Computed values

Zr on Sm's site in Sm2O2(CN2) (P-3m1) (in the growth that favours it most) was studied in r2SCAN with HSE06 band edges, where its defect formation energy ΔHD,q (q = +1, EF = EV) equals -2.00 eV, its defect formation energy ΔHD,q (q = 0, EF = EV) equals 2.16 eV and its defect formation energy ΔHD,q (q = -1, EF = EV) equals 7.09 eV.
a wurtzite-derived Mg2SbN3(1 1 0) slab (10.2 Å thin film) was studied in HISS+SOC, where its E_vac − E_VBM equals 6.60 eV.